When LuPS<sub>4</sub> (lutetium thiophosphate) (space group P-1) is calculated with r²SCAN+rVV10, the energy of formation is -1.17 eV/atom.